Computed values

LDA gives Al4NSb3 (I-42m) a unit cell volume of 354.1 Å³ and a number of atoms in the cell of 16.
LDA predicts that CoPtO2 (R-3m, No. 166) has a unit cell volume (hexagonal axes) of 118.4 Å³ and a number of atoms in the cell of 12.
r²SCAN+rVV10 predicts that Y2Rh2Zn (C2/c) has a unit cell volume (Z = 4) of 392.7 Å³.
r²SCAN predicts that rock-salt TiN (Fm-3m, No. 225) has a unit cell volume of 76.27 Å³ and a number of atoms in the cell of 8.